Formula	Space group	Functional	Conventional cell volume (hexagonal axes) [Å³]	Number of atoms in the cell
VNiRh2	R-3m	r2SCAN	459.4	36